Simulation summary

With GGA-PBEsol, we obtain for HfGe2 in I4/mmm, tetragonal a volume of the unit cell (6 atoms) of 104.7 Å³.
Calculations on Sn2BO3Br in P321, trigonal with LAK yield a unit-cell volume of 142.7 Å³, a number of formula units Z of 1 and a volume per atom of 20.38 Å³.